Na₂AgPbCl₈ (#2)
functional: r2SCAN+rVV10
energy offset ΔE to the next same-spin valence band: 0.45 eV

Ag₄Cu₆F₁₉ (#197)
functional: r²SCAN
energy offset ΔE to the next same-spin valence band: 0.00 eV

MnInSn₂S₅ (#4)
functional: r2SCAN+rVV10
energy offset ΔE to the next same-spin valence band: 0.36 eV

Sr₅FeTi₄O₁₅ (#12)
functional: r2SCAN+U
energy offset ΔE to the next same-spin valence band: 0.01 eV

LiAc₂FeO₆ (#225)
functional: r2SCAN+U
energy offset ΔE to the next same-spin valence band: 0.00 eV

Li₃Cu₂FeO₆ (#12)
functional: r2SCAN+U
energy offset ΔE to the next same-spin valence band: 0.06 eV

NaBiCu2O4 (P4/nmm)
functional: r²SCAN
energy offset ΔE to the next same-spin valence band: 0.00 eV

Y₂RuO₆ (#14)
functional: r²SCAN
energy offset ΔE to the next same-spin valence band: 0.00 eV